| Formula | Functional | Remark | Thermal conductivity at 300 K from Allen-Feldman theory [W m⁻¹ K⁻¹] | 300 K thermal diffusivity [mm²/s] |
|---|---|---|---|---|
| non-crystalline Si–N (91 at.% Si and 9 at.% N, density 2.351 g/cm³) | r²SCAN+rVV10 | a learned potential made the glass; this method failed its lab check; its conductivities tend to be low | 0.760 | 0.443 |
| non-crystalline As–S (50 at.% As and 50 at.% S) | r²SCAN+rVV10 | a learned potential made the glass; this method failed its lab check; its conductivities tend to be low | 0.176 | 0.122 |